Simulation summary

ZnVF6 (P-1); r2SCAN+U; Curie Weiss temperature 2.6 K
MnAg3O4 (C2/c, monoclinic); r2SCAN+U; Curie Weiss temperature 16 K
Cr2Ba2CsF11 (I4/mmm, tetragonal); r2SCAN+U; Curie Weiss temperature -40 K
VBiO3 (P21/c, monoclinic); r2SCAN+U; Curie Weiss temperature 33 K
CsFeCl3·2H2O (Pcca, orthorhombic); r2SCAN+U; Curie Weiss temperature -5.0 K
CrNaFr2H6 (P-3m1, trigonal); DFT-r2SCAN; Curie Weiss temperature -3.3 K
V(C4O4)(OH)·3H2O (P-1); r2SCAN+U+rVV10; Curie Weiss temperature 30 K
KCoMnCl6 (P1); r2SCAN+U+rVV10; Curie Weiss temperature 12 K
GaMnLa3S7 (P63, hexagonal); DFT-r2SCAN; Curie Weiss temperature -398 K; fastest magnon speed 19 km/s; slowest magnon speed 1.2 km/s
Ti4Fe (I4/mmm); DFT-r2SCAN (remark: With all its spins parallel, the crystal lies 2.0 meV per spin above this order in r2SCAN, which is far less than in the model. So its spins don't follow the model, and none of these values can be relied on); Curie Weiss temperature -129 K
Fe2EuP2 (I4/mmm, tetragonal); r2SCAN+U; Curie Weiss temperature -232 K; vs experiment: Curie-Weiss temperature = 39 K
α-GdB3O6; DFT-r2SCAN; Curie Weiss temperature 0.41 K
SrOsF6 (P-1); DFT-r2SCAN (remark: Some of its fitted couplings may be false, so none of these values can be relied on); Curie Weiss temperature -3.1 K
MnNiFr2F6 (R3m, rhombohedral); r2SCAN+U; Curie Weiss temperature -56 K; magnon bandwidth 21 meV; spin wave stiffness 80 meV Å²; exchange stiffness 0.37 pJ/m
FeTi6P2 (P-62m, hexagonal); DFT-r2SCAN (remark: With all its spins parallel, the crystal lies 2.4 meV per spin above this order in r2SCAN, which is far more than in the model. So its spins don't follow the model, and none of these values can be relied on); Curie Weiss temperature 161 K
ordered K0.5Na0.5CoCl3 (C2/c, monoclinic); r2SCAN+U+rVV10; Curie Weiss temperature -28 K
KCo(HCO2)3 (C2/c, monoclinic); r2SCAN+U; Curie Weiss temperature 1.5 K
CrInF4 (C2/c, monoclinic); r2SCAN+U; Curie Weiss temperature -17 K
ScGdH2Br4 (P-6m2, hexagonal); r2SCAN+rVV10; Curie Weiss temperature -19 K
La21Fe8C12Bi7 (Fm-3m, cubic); DFT-r2SCAN (remark: With all its spins parallel, the crystal lies 53 meV per spin above this order in r2SCAN, which is far less than in the model. So its spins don't follow the model, and none of these values can be relied on); Curie Weiss temperature -604 K
MnCaCs2Br6 (P-3m1, trigonal); r2SCAN+U+rVV10; Curie Weiss temperature -6.4 K
chenite Pb4CuS2O14H6; r2SCAN+U; Curie Weiss temperature 0.26 K
TaMnSr2O6 (P21/c, monoclinic); r2SCAN+U; Curie Weiss temperature -42 K
MnSc2TiO6 (P21/c); r2SCAN+U; Curie Weiss temperature -11 K